First-principles data

Crystal; Space group; Theory; Conventional cell volume [Å³]; Number of atoms in the cell
PdPtSi₂; Pmn2₁, orthorhombic; SevenNet-0 (machine-learned potential); 121.9; 8